DFT (r2SCAN) predicts that NbSi4C5 (space group P3m1, trigonal) has a cell volume (10 atoms) of 111.4 Å³.